DFT results

Compound  Space group  Method  Result
TaNb5C3Se6  Cm, monoclinic  r²SCAN+D3(BJ)  bulk modulus 70 GPa
YScCr2Si2C  Cm, monoclinic  r2SCAN meta-GGA  mean Bader charge (Y) 1.69 e; mean Bader charge (Sc) 1.63 e; mean Bader charge (Cr) 0.53 e; mean Bader charge (Si) -1.29 e; mean Bader charge (C) -1.80 e
Y2Cu4Bi5  I4/mmm, tetragonal  PET-OMAD-S (machine-learned potential)  formation energy -0.24 eV per atom
Cs2AgRhBr6  Fm-3m, cubic  r²SCAN+rVV10  nearest neighbours (Rh–Br) 2.52 Å; nearest neighbours (Ag–Br) 2.78 Å; nearest neighbours (Cs–Br) 3.75 Å